When rhombohedral YAg2KCl6 (R-3) (on the lattice of KAg2BiCl6) is calculated with r²SCAN, the low-frequency dielectric constant is 7.